Computed values

Calculations on rhombohedral SrMoF₆ [R-3] with r2SCAN+U yield a density of 3.57 g/cm³.